Calculated properties

Crystal	Space group	Theory	Result	measured
Tl2Pb2Cu2GeSiO8	P21	r2SCAN+U	shear modulus μ 13 GPa; Young's modulus E 31 GPa	-
HfV2Se6	C2/m	r2SCAN+rVV10	shear modulus μ 18.1 GPa; Young's modulus E 46.6 GPa; lateral contraction ratio ν 0.28; ρ 6.15 g/cm3; incompressibility K 30.9 GPa; AU 5.8	-
Fe6Ga2B	P-62m	r2SCAN	shear modulus μ 78.4 GPa; Young's modulus E 202 GPa; lateral contraction ratio ν 0.29; ρ 7.73 g/cm3; incompressibility K 161 GPa; AU 0.26	-
C14H14N8NiO2	P21/c	r2SCAN+rVV10	shear modulus μ 8.6 GPa; Young's modulus E 21.9 GPa; lateral contraction ratio ν 0.28; ρ 1.74 g/cm3; incompressibility K 14.2 GPa; AU 3.1	-
MgTi4Mn2	R-3m	r2SCAN	shear modulus μ 44 GPa; Young's modulus E 112 GPa	-
Ta2Nb3Mo2	R-3m	r2SCAN	shear modulus μ 48.7 GPa; Young's modulus E 135 GPa; lateral contraction ratio ν 0.39; ρ 11.5 g/cm3; incompressibility K 207 GPa; AU 2.2	-
SrSiTeO6	P312	r2SCAN	shear modulus μ 63.6 GPa; Young's modulus E 163 GPa; lateral contraction ratio ν 0.28; ρ 4.88 g/cm3; incompressibility K 112 GPa; AU 1.3	-
SrPd5	P6/mmm	r2SCAN	shear modulus μ 50 GPa; Young's modulus E 131 GPa	-
LuNiAs	F-43m	r2SCAN	shear modulus μ 63 GPa; Young's modulus E 159 GPa	-
Zr6RuO	Pmc21	r2SCAN	shear modulus μ 48 GPa; Young's modulus E 126 GPa	-
Ba2NiUO6	Fm-3m	r2SCAN+U	shear modulus μ 58.9 GPa; Young's modulus E 153 GPa; lateral contraction ratio ν 0.30; ρ 7.61 g/cm3; incompressibility K 125 GPa; AU 0.04	-
β-PbO	-	r2SCAN+rVV10	shear modulus μ 14.8 GPa; Young's modulus E 38.0 GPa; lateral contraction ratio ν 0.28; ρ 9.64 g/cm3; incompressibility K 24.8 GPa; AU 7.5	density 9.64 g/cm³ (yellow, orthorhombic (massicot), 303 K, X-ray), bulk modulus 23 GPa (massicot, isothermal)
Y7In3O2	I4/mmm	r2SCAN	shear modulus μ 42 GPa; Young's modulus E 106 GPa	-
Au2TiTe3	C2/m	r2SCAN+rVV10	shear modulus μ 20.7 GPa; Young's modulus E 54.7 GPa; lateral contraction ratio ν 0.32; ρ 8.94 g/cm3; incompressibility K 49.2 GPa; AU 0.92	-
Ni5Ir	C2/m	r2SCAN	shear modulus μ 106 GPa; Young's modulus E 276 GPa; lateral contraction ratio ν 0.31; ρ 11.9 g/cm3; incompressibility K 236 GPa; AU 0.67	-
LaMgRuIn3	Pmma	r2SCAN	shear modulus μ 35.2 GPa; Young's modulus E 90.6 GPa; lateral contraction ratio ν 0.29; ρ 7.36 g/cm3; incompressibility K 70.2 GPa; AU 0.94	-
Sc3MnGa3	C2/m	r2SCAN	shear modulus μ 53.1 GPa; Young's modulus E 131 GPa; lateral contraction ratio ν 0.24; ρ 4.95 g/cm3; incompressibility K 83.2 GPa; AU 0.25	-
FeSnIrO6	P-31c	r2SCAN+U	shear modulus μ 79.2 GPa; Young's modulus E 208 GPa; lateral contraction ratio ν 0.31; ρ 7.73 g/cm3; incompressibility K 179 GPa; AU 0.34	-
TaNb14Rh	P4/mmm	r2SCAN	shear modulus μ 48.7 GPa; Young's modulus E 134 GPa; lateral contraction ratio ν 0.38; ρ 9.30 g/cm3; incompressibility K 185 GPa; AU 0.65	-
Sr2CdSiF2	P63/mmc	r2SCAN	shear modulus μ 34 GPa; Young's modulus E 85 GPa	-
wurtzite-derived MgGeN2	-	r2SCAN	shear modulus μ 91.9 GPa; Young's modulus E 232 GPa; lateral contraction ratio ν 0.26; ρ 4.42 g/cm3; incompressibility K 162 GPa; AU 0.13	density 4.41 g/cm³ (X-ray density, X-ray powder diffraction)
Ti5PdZn4	Pmmm	r2SCAN	shear modulus μ 60.2 GPa; Young's modulus E 155 GPa; lateral contraction ratio ν 0.29; ρ 6.56 g/cm3; incompressibility K 123 GPa; AU 1.5	-
LaCu2Al4Si	P4/nmm	r2SCAN	shear modulus μ 72.6 GPa; Young's modulus E 175 GPa; lateral contraction ratio ν 0.21; ρ 4.78 g/cm3; incompressibility K 99.3 GPa; AU 0.08	-
Ti3PdAl2	Cmmm	r2SCAN	shear modulus μ 63.3 GPa; Young's modulus E 163 GPa; lateral contraction ratio ν 0.29; ρ 5.28 g/cm3; incompressibility K 129 GPa; AU 2.2	-